{"formula": "Ta₂AlC MAX phase", "case": "biaxial ε_∥ = +1.2%, (101̄0) plane", "xc": "SCAN+rVV10", "density of states within about 0.2 eV of the Fermi level [states/eV per atom]": 0.316, "energy relative to the unstrained cell [meV/atom]": 4.995, "mean in-plane stress, positive in tension [GPa]": 4.425}
{"formula": "Au₃Ag₆In₂", "case": "slab cut parallel to the (001) plane, ~10 Å thick, indexed on the ordered crystal's axes, outermost Ag replaced by Co", "xc": "HISS", "density of states within about 0.2 eV of the Fermi level [states/eV per atom]": 0.229, "spin polarisation near the Fermi level [%]": -0.37, "largest spin moment on one atom [μB]": 1.944}